Calculated properties

At the r2SCAN with spin–orbit coupling level, electron carriers in barium zincate (Cmcm, orthorhombic) shows a maximum S²σ/τ at 600 K for abs(S) ≥ 100 μV/K of 6.8 ×10¹⁰ W/(m K² s) and a maximum S²σ/τ at 900 K for abs(S) ≥ 100 μV/K of 13 ×10¹⁰ W/(m K² s).